Calculated properties

- zinc cobaltite in Fd-3m, #227: MS2 volume of the conventional unit cell (56 atoms) 525.3 Å³, volume per atom 9.380 Å³
- Ga4Se3S in P3m1: rev-vdW-DF2 unit cell volume 386.2 Å³, number of atoms in the cell 16
- InZnAgCu in F-43m, #216: PET-OMAD-S (machine-learned potential) volume of the unit cell (Z = 4) 253.9 Å³, volume per atom 15.87 Å³
- GeSiO4 in Cmmm: rev-vdW-DF2 cell volume V 105.5 Å³, number of formula units Z 2, volume per atom 8.791 Å³